{"compound": "ZnCo2O4", "space_group": "Fd-3m", "method": "r2SCAN+rVV10", "volume of the conventional unit cell (56 atoms) [Å³]": 520.2, "volume per atom [Å³]": 9.290}
{"compound": "La2Zr2O7", "space_group": "Fd-3m, cubic", "method": "r2SCAN+rVV10", "volume of the conventional unit cell (88 atoms) [Å³]": 1255, "volume per atom [Å³]": 14.26}
{"compound": "Pb2TaO4", "space_group": "I4/mmm", "method": "LDA", "volume of the conventional unit cell (14 atoms) [Å³]": 205.5}
{"compound": "NiCuSn2", "space_group": "P-3m1, trigonal", "method": "PBEsol", "volume of the conventional unit cell [Å³]": 69.69, "number of atoms in the cell": 4}
{"compound": "Ca2SSe", "space_group": "R3m", "method": "PET-OMAD-S (machine-learned potential)", "volume of the conventional unit cell (hexagonal axes) [Å³]": 288.1, "number of formula units Z": 3}
{"compound": "LiMnNbO4", "space_group": "Imma, orthorhombic", "method": "r2SCAN+U", "volume of the conventional unit cell (28 atoms) [Å³]": 323.1, "volume per atom [Å³]": 11.54}
{"compound": "Mg2Cd3S5", "space_group": "Imm2, orthorhombic", "method": "PBEsol", "volume of the conventional unit cell [Å³]": 476.1, "number of formula units Z": 2}
{"compound": "InGaPSb", "space_group": "R3m", "method": "PET-OMAD-S (machine-learned potential)", "volume of the conventional unit cell (hexagonal axes) [Å³]": 322.5, "number of formula units Z": 3, "volume per atom [Å³]": 26.87}
{"compound": "MnSb", "space_group": "P6_3/mmc, hexagonal", "method": "PBEsol", "volume of the conventional unit cell (Z = 2) [Å³]": 75.29}
{"compound": "LaYAl2O6", "space_group": "Imm2, orthorhombic", "method": "PBEsol", "volume of the conventional unit cell (20 atoms) [Å³]": 209.4}
{"compound": "Sb3O4F7", "space_group": "P2_1/m, monoclinic", "method": "r2SCAN+rVV10", "volume of the conventional unit cell [Å³]": 710.1, "number of atoms in the cell": 56}
{"compound": "Ga4SnSb2S", "space_group": "I-42m, tetragonal", "method": "PET-OMAD-S (machine-learned potential)", "volume of the conventional unit cell (Z = 2) [Å³]": 423.6, "volume per atom [Å³]": 26.47}